Au1 Cu2 Pt1 Zn4 (Pmm2, #25)
functional: r2SCAN
reflectance (450 nm): 54 %
reflectance (550 nm): 71 %
reflectance (633 nm): 80 %
reflectance (650 nm): 82 %

Au6 Ga1 Ge1 (P-1, #2)
functional: r2SCAN
reflectance (450 nm): 70 %
reflectance (550 nm): 75 %
reflectance (633 nm): 76 %
reflectance (650 nm): 76 %

Ir4 Rh1 (I4/m, #87)
functional: r2SCAN
reflectance (450 nm): 77 %
reflectance (550 nm): 75 %
reflectance (633 nm): 76 %
reflectance (650 nm): 76 %

Mn1 V3 (Pm-3n, #223)
functional: r2SCAN
reflectance (450 nm): 54 %
reflectance (550 nm): 63 %
reflectance (633 nm): 67 %
reflectance (650 nm): 67 %

La1 Se3 Y2 (Immm, #71)
functional: r²SCAN+rVV10
reflectance (450 nm): 16 %
reflectance (550 nm): 44 %
reflectance (633 nm): 59 %
reflectance (650 nm): 61 %

Heusler Co2MnGa
functional: r2SCAN
reflectance (450 nm): 55 %
reflectance (550 nm): 50 %
reflectance (633 nm): 45 %
reflectance (650 nm): 45 %

Os2 Sm1 (P6_3/mmc, #194)
functional: r2SCAN
reflectance (450 nm): 59 %
reflectance (550 nm): 61 %
reflectance (633 nm): 65 %
reflectance (650 nm): 65 %

full-Heusler Fe2MnGe
functional: r2SCAN
reflectance (450 nm): 51 %
reflectance (550 nm): 53 %
reflectance (633 nm): 58 %
reflectance (650 nm): 58 %